At the MACE-MPA-0+D3(BJ) (machine-learned potential) level, orthorhombic SnSi2O6 (C222) shows a unit cell volume of 292.2 Å³, a number of atoms in the cell of 18 and a volume per atom of 16.23 Å³.

At the DFT (r2SCAN) level, monoclinic Ti5NiN (titanium nickel nitride) (C2/m) shows a conventional cell volume of 1966 Å³ and a number of formula units Z of 20.

At the hybrid DFT (HSE06) level, scheelite-type SrZnF4 shows a cell volume V of 352.8 Å³ and a number of atoms in the cell of 24.

According to DFT (r2SCAN), orthorhombic Na3Fe2S4 (sodium iron sulfide) (Pnma) has a unit-cell volume of 745.9 Å³, a number of formula units Z of 4 and a volume per atom of 20.72 Å³.

At the DFT (r2SCAN) level, triclinic KOs2O6 (potassium osmium oxide) (P-1) shows a cell volume (18 atoms) of 222.5 Å³.

According to DFT-PBE, orthorhombic Rb2Hg3Se4 (rubidium mercury selenide) (Ibam) has a unit cell volume (Z = 4) of 1182 Å³.

At the Stillinger-Weber (force field) level, orthorhombic CdHgZnTe3 (cadmium mercury zinc telluride) (Imm2) shows a conventional cell volume of 382.8 Å³ and a number of atoms in the cell of 12.

According to DFT-PBEsol, orthorhombic CaLa2PtAl3Ge2 (Amm2) has a cell volume of 383.0 Å³ and a number of formula units Z of 2.